[r2SCAN] Ca2IrIn3 (P63/mmc): plasma frequency = 3.58 eV, rms Fermi velocity = 5.10 ×10⁵ m/s, resistivity times mean free path = 20.5 ×10⁻¹⁶ Ω m², lowest plasma frequency = 3.57 eV, highest plasma frequency = 3.58 eV, resistivity times mean free path along best axis = 20.0 ×10⁻¹⁶ Ω m²